Calculated properties

r2SCAN+D3(BJ)-ATM gives ordered V2In0.5Al0.5C in P-6m2, #187 a unit-cell volume of 99.36 Å³ and a number of atoms in the cell of 8.